First-principles data

We ran PET-MAD, harmonic (on a structure that the potential relaxed and DFT didn't) on NaSrP (Pnma) and found that its ratio of the lowest phonon gap's upper edge to its lower (1 if there is no gap) by a learned potential is 1, its zero-point energy by a learned potential is 29.6 meV per atom, its vibrational entropy at 298 K by a learned potential is 102.6 J/(mol K) and its harmonic heat capacity at 298 K by a learned potential is 70.8 J/(mol K).